Computed values

## Mg2Si (space group P4/nmm)
r²SCAN results
density of states at the Fermi energy: 0.28 per eV per atom